Calculated properties

a film of cubic GaN (100) on MgSe₂ (100) was studied in r²SCAN+rVV10, where its work of separation equals 2.63 J/m², its shortest distance across equals 2.08 Å and its interface dipole equals 1.51 eV.